[DFT (r2SCAN)] MnRh6Cu (No. 123): log moment slope with log volume = 0.87, hydrostatic bulk modulus = 230 GPa
[r2SCAN with spin–orbit coupling] Cr2FeIr (No. 47): magnetic anisotropy constant = 10.8 MJ/m³, magnetic anisotropy energy = 1.2 meV per magnetic atom, magnetic anisotropy field = 39 T, magnetic hardness parameter = 5.37, bound on the energy product = 94 kJ/m³, spin magnetisation = 0.69 T
[DFT (r2SCAN)] Ba4Bi2O9 (No. 2): volume = 17.5 Å³/atom
[DFT (r2SCAN)] ErHg (No. 221): nearest neighbours (Er–Hg) = 3.17 Å
[DFT (r2SCAN)] InBF4 (Pnma): electron Frohlich coupling = 7.93, hole Frohlich coupling = 27.3, mean longitudinal polar phonon = 24 meV
[PET-OMat-S (machine-learned potential)] Mg2InN (11-20) (No. 166), 4.8 Å film: surface energy = 1.14 J/m2
[DFT (r2SCAN)] Ca2AgAl3 (No. 194): reflectance (450 nm) = 61 %, reflectance (550 nm) = 60 %, reflectance (633 nm) = 55 %, reflectance (650 nm) = 56 %
[hybrid DFT (HSE06)] Al2PAs (R3m): volume = 21.6 Å³/atom
[DFT-PBEsol] CsTl2NbTe4 (No. 121): mean electron mass = 0.82 m_e
[hybrid DFT (HSE06)] Mg2Pb3GeSn2S8 (C2/m), on the lattice of Mg2Pb3GeSn2Se8: theoretical band gap = 0.89 eV
[TM] ZrW3CrN5 (R3m): net moment = 0.28 μB/atom
[DFT (r2SCAN)] Hf5ZnIn4 (P4/mmm): interband ε2 (0.5 eV) = 53, interband ε2 (0.75 eV) = 38, interband ε2 (1 eV) = 23, interband ε2 (1.25 eV) = 18, interband ε2 (1.5 eV) = 19, interband ε2 (2 eV) = 17